compound; space group; system; method; electronic density of states near the Fermi level (within about 0.2 eV) [states/eV per atom]; spin polarization near the Fermi level [%]; highest spin magnetic moment among all atomic sites [Bohr magnetons]; elastic strain energy [meV per atom]; mean in-plane stress (negative in compression) [GPa]
TiMoCo₃Pt₃; P4̄m2, no. 115; biaxially strained by -2.25% in the (001) plane; GGA-PBEsol; 0.941; -40.16; 1.282; 17.52; -9.530